tetragonal CaO4W, point defect Cl_O by r²SCAN with HSE06 band edges (remark: further charges may be stable) → zero phonon line (hole capture at charge 0) 3.78 eV, relaxation energy (hole capture at charge 0) 0.79 eV, mean phonon energy (hole capture at charge 0) 84 meV, lower bound on the Huang Rhys factor (hole capture at charge 0) 9.4, emission peak if radiative (hole capture at charge 0) 2.99 eV